{"formula": "cubic aluminum nitride", "sg": "#216", "xc": "optB86b-vdW", "unit-cell volume [Å³]": 84.57, "number of formula units Z": 4}
{"formula": "PdNbSi", "sg": "#62", "xc": "DFT-r2SCAN", "volume of the conventional unit cell (12 atoms) [Å³]": 180.7}
{"formula": "ScCd2CuTe4", "sg": "#39", "xc": "DFT-PBEsol", "unit-cell volume (Z = 4) [Å³]": 1018}
{"formula": "AuNiRuV", "sg": "#47", "xc": "DFT-r2SCAN", "remark": "doubtful", "volume of the conventional unit cell [Å³]": 54.44, "number of atoms in the cell": 4}
{"formula": "rock-salt BaTe", "sg": "Fm-3m", "xc": "DFT-PBEsol", "conventional cell volume [Å³]": 335.6, "number of atoms in the cell": 8}
{"formula": "K3B6O10Br", "sg": "#160", "xc": "revTPSS", "unit cell volume (hexagonal axes) [Å³]": 804.6, "number of formula units Z": 3}
{"formula": "niobium indium carbide MAX phase", "xc": "DFT-HSE06", "unit cell volume (8 atoms) [Å³]": 125.0, "volume per atom [Å³]": 15.63}
{"formula": "InAlO3", "sg": "R3", "xc": "MACE-MPA-0+D3(BJ) (machine-learned potential)", "cell volume V (hexagonal axes, 30 atoms) [Å³]": 327.5}
{"formula": "Mn2Ca3Si3O12", "sg": "#15", "xc": "DFT-HSE06", "cell volume V (Z = 8) [Å³]": 1757}
{"formula": "PbHOBr", "sg": "P63mc", "xc": "SevenNet-l3i5 (machine-learned potential)", "unit-cell volume (Z = 2) [Å³]": 168.3}
{"formula": "scheelite-type barium tungstate", "xc": "DFT-r2SCAN", "volume of the unit cell (Z = 4) [Å³]": 404.2}
{"formula": "CrB-type molybdenum monoboride", "xc": "DFT-r2SCAN", "conventional cell volume (8 atoms) [Å³]": 82.39}
{"formula": "orthorhombic LaInO3", "sg": "Pnma", "xc": "DFT-r2SCAN", "cell volume V (Z = 4) [Å³]": 281.6, "volume per atom [Å³]": 14.08}
{"formula": "lithium tungsten oxide", "sg": "#148", "xc": "HSEsol", "volume of the conventional unit cell (hexagonal axes) [Å³]": 1673, "number of formula units Z": 18, "volume per atom [Å³]": 13.28}
{"formula": "GaMnNb", "sg": "#194", "xc": "DFT (LDA)", "cell volume [Å³]": 83.21, "number of formula units Z": 2}
{"formula": "InZn2LiTe4", "sg": "#82", "xc": "DFT-HSE06", "volume of the conventional unit cell [Å³]": 493.0, "number of atoms in the cell": 16}